First-principles data

BaSr3Pd2O6 in Pmm2 / r²SCAN / conventional cell volume 188.6 Å³ / number of formula units Z 1 / volume per atom 15.72 Å³
CoNi2Al2 in R-3m / MACE-MPA-0 (machine-learned potential) / unit cell volume (hexagonal axes, Z = 3) 181.3 Å³
δ3-MoN / PET-OMat-S (machine-learned potential) / unit cell volume 161.8 Å³ / number of formula units Z 8
HfWIr2O8 in Pmmm / PBEsol / unit cell volume 135.3 Å³ / number of formula units Z 1